Computed values

When Nd2HgO4 (space group C2/m) is calculated with r2SCAN, the electronic permittivity is 4.38, the ionic permittivity is 7.95, the refractive index is 2.09, the birefringence is 0.144, the reflectance below the gap is 0.125 and the electronic polarisability is 14.8 Å³ per formula unit.